[GGA-PBE] Ca3MgO4 (Pm-3m): cell volume V = 105.2 Å³, number of formula units Z = 1
[r²SCAN] rhombohedral In3Au3AlAs7 (R3m, #160): volume of the conventional unit cell (hexagonal axes, 42 atoms) = 1079 Å³
[PET-OMAD-S (machine-learned potential)] rhombohedral zinc fluorozirconate (R-3, #148): cell volume (hexagonal axes) = 385.1 Å³, number of formula units Z = 3
[r²SCAN] La2PdPt3Sb4 (P-4m2): volume of the unit cell (10 atoms) = 230.2 Å³, volume per atom = 23.02 Å³
[HSE] tetragonal Ag2CuAsSe4 (I-42m, #121): unit cell volume = 395.8 Å³, number of formula units Z = 2, volume per atom = 24.74 Å³
[vdW-DF3-opt2] orthorhombic Ba4N2Cl5 (Immm, #71): volume of the conventional unit cell = 629.9 Å³, number of formula units Z = 2, volume per atom = 28.63 Å³
[PBE+D3(BJ)] monoclinic Pt3Te2Se4 (C2/m, #12): unit cell volume = 385.6 Å³, number of formula units Z = 2
[HSE] baddeleyite-type NbON (P21/c): conventional cell volume = 126.7 Å³, number of atoms in the cell = 12, volume per atom = 10.56 Å³